| Crystal | Space group | Case | Theory | Absorption coefficient α at λ = 589 nm from the HSE06 band structure [per μm] | Independent-particle optical dielectric constant from the HSE06 band structure | Abbe number ν_d calculated with HSE06 bands |
|---|---|---|---|---|---|---|
| LaSc(BO3)2 | R-3, no. 148 | wavelength: 589 | HSE06 with independent particles | 0 | 3.13 | 55.4 |